Simulation summary

formula  symmetry  method  result
Ba3RhTaO7  I4mm  optB88-vdW  volume of the unit cell 366.0 Å³; number of atoms in the cell 24
barium platinum phosphide (Ba<sub>2</sub>PtP<sub>3</sub>)  #14  r²SCAN+rVV10  volume of the unit cell 596.9 Å³; number of formula units Z 4; volume per atom 24.87 Å³
intermetallic WMoGa  #107  DFT (PBEsol)  volume of the unit cell 90.70 Å³; number of atoms in the cell 6; volume per atom 15.12 Å³
2H-SiC  P63mc  PBE+D3  volume of the unit cell 41.57 Å³; number of formula units Z 2; volume per atom 10.39 Å³